## Sr3Ge2O7 (I4/mmm)
DFT-r2SCAN results
bulk modulus K: 152 GPa

## intermetallic La5Sn4 (Pnma)
DFT-r2SCAN results
bulk modulus K: 48 GPa

## calcium lanthanum telluride (Ca6LaTe8) (Fm-3m)
r²SCAN+rVV10 results
bulk modulus K: 35 GPa

## Na2Mg5Al18O32F2 (R3m)
DFT-r2SCAN results
bulk modulus K: 139 GPa

## thorium iridium telluride (Th3IrTe2) (C2/m)
r²SCAN+rVV10 results
bulk modulus K: 71 GPa

## gallium zirconium nitride (GaZr6N4) (Cmcm)
DFT-r2SCAN results
bulk modulus K: 194 GPa

## intermetallic Mg3Rh4In (R-3m)
DFT-r2SCAN results
bulk modulus K: 140 GPa

## MnCr2Se2S2 (F-43m)
DFT-r2SCAN results
bulk modulus K: 79 GPa

## Mo2Cu3Ag3 (Amm2)
DFT-PBEsol results
bulk modulus K: 167 GPa

## Ba3La4O9 (R3)
DFT-r2SCAN results
bulk modulus K: 94 GPa

## Li2ZnSiTe4 (P1)
SevenNet-0 (machine-learned potential) results
bulk modulus K: 17 GPa

## iron arsenide (FeAs4) (C222_1)
DFT-r2SCAN results
bulk modulus K: 111 GPa

## intermetallic CoPt2Ni2 (I4mm)
EAM (force field) results
bulk modulus K: 200 GPa

## Ba2CdSe2F2 (P-4m2)
PET-MAD-S 1.6 (machine-learned potential) results
bulk modulus K: 46 GPa

## scandium zirconium molybdenum carbide (ScZrMo2C3) (Cm)
DFT-r2SCAN results
bulk modulus K: 196 GPa

## orthorhombic BaF2 (Pnma)
DFT-r2SCAN results
bulk modulus K: 61 GPa
experiment: bulk modulus 79 GPa (PbCl2 type)